Calculated properties

Task: estimate the r²SCAN+U result for BaMn(SO₄)₂ (R3̄, no. 148).
Answer: magnetization M 0.42 μB/atom

Task: estimate the r2SCAN result for Hf₆MnGa₂ (P6̄2m, no. 189).
Answer: magnetization M 0.00 μB/atom